Simulation summary

[r2SCAN] La2Rh3IrSi4 (#115): K_0 = 156 GPa
[r2SCAN] Sc2Ni7 (P63/mmc): K_0 = 170 GPa